crystal & symmetry & method & largest Pockels coefficient [pm/V] & largest n3r [pm/V] & largest n3r over the permittivity along the field [pm/V] \\
\hline
Sr2BiVO6 & Cmc21 & DFT-r2SCAN & 2.10 & 13.4 & 0.88 \\
gittinsite (CaZrSi$_2$O$_7$) & - & DFT-r2SCAN & 3.30 & 18.3 & 1.34 \\
orthorhombic Ga$_5$As$_3$S$_3$ & Pmm2, No. 25 & DFT-r2SCAN & 2.42 & 55.7 & 4.76 \\
tetragonal Ga$_2$TeSe$_2$ & I4$_1$md, No. 109 & r2SCAN and r2SCAN+rVV10 & 1.78 & 27.1 & 3.47 \\
pseudocubic CdIn$_2$Se$_4$ & - & r2SCAN and r2SCAN+rVV10 & 4.74 & 82.1 & 8.00 \\
orthorhombic CaTi$_2$O$_2$(PO$_4$)$_2$ & Fdd2, No. 43 & DFT-r2SCAN & 20.3 & 163 & 8.35 \\
orthorhombic Rb$_2$LiAsO$_4$ & Cmc2$_1$, No. 36 & DFT-r2SCAN & 1.80 & 7.36 & 1.05 \\
brannerite-type ZnV$_2$O$_6$ & - & DFT-r2SCAN & 0.00 & 0.00 & 0.00 \\
melilite-type La$_2$Be$_2$GeO$_7$ & - & DFT-r2SCAN & 0.34 & 2.35 & 0.19 \\
monoclinic KLaP$_4$O$_{12}$ & P2$_1$, No. 4 & DFT-r2SCAN & 1.25 & 5.15 & 0.76 \\
orthorhombic Ag$_2$SiS$_3$ & Cmc2$_1$, No. 36 & DFT-r2SCAN & 3.49 & 53.1 & 5.61 \\
CsAlSiO4 & Pna21 & DFT-r2SCAN & 0.49 & 1.94 & 0.28 \\